DFT results

Within r²SCAN, monoclinic Hf5TiN5 [C2/m] is found to have an unscreened Drude plasma energy of 3.92 eV, a minimum Drude plasma frequency over polarization directions of 3.42 eV, a lowest plasmon excitation energy of 19.78 eV, a −Re(ε)/Im(ε) at a wavelength of 633 nm of 0.55, a solar absorptivity of the opaque material of 38 % and a visible transmittance T_vis at a film thickness of 10 nm of 36 %.

orthorhombic RbVO3 [Pbcm] was studied in r²SCAN, where its ε_STH − ε_VBM equals 1.64 eV, its self-trapping energy of the hole polaron equals 0.67 eV and its depth of the self-trapped hole level on O equals 1.64 eV.

B2 SrTe (at 1 GPa) was studied in GGA-PBEsol, where its photon energy at which the absorption coefficient reaches 10 μm⁻¹ equals 1.708 eV, its R(589 nm) equals 30.43 %, its refractive index at 589 nm equals 3.287, its extinction coefficient at 589 nm equals 0.722, its refractive index at 193 nm equals 1.462 and its extinction coefficient at 193 nm equals 2.374. In experiments on SrTe (Fm-3m) at ambient pressure, the refractive index is 2.367 (at 656 nm).

tetragonal TaNb3W2Zn2 [I4mm] was studied in r²SCAN, where its E_form equals -0.04 eV/atom.

rhombohedral Sc4Au3Ga [R-3m] was studied in r²SCAN, where its ε1 at 633 nm equals 2.2 and its imaginary dielectric function ε2(633 nm) equals 11.

Within r²SCAN, tetragonal Nb5Si3 [I4/mcm] is found to have a TCR at 300 K of 0.39 % per K, a specific electrical resistance at 77 K of 2.7 μΩ·cm, a current-weighted electron mean free path at 300 K of 7.5 nm, a Drude relaxation time at 300 K of 14 fs, an electronic thermal conductivity κe at 300 K estimated using the Wiedemann-Franz law of 29 W/(m·K) and a ħω_p of 3.7 eV.

tetragonal FeSi2 (ε_[001] = +1%, uniaxial) was studied in GGA-PBEsol, where its lowest zone-centre optic mode frequency (negative when imaginary) equals 227.1 cm^-1.

Within PET-MAD-S 1.6 (machine-learned potential), tetragonal BaScZn [P4/mmm] is found to have a lowest zone-centre optic mode frequency (negative when imaginary) of 44.74 cm^-1.